Calculated properties

Na2YAgI2Br4 [P1] by PBEsol -> average distance from Br to the nearest atom 2.717 Å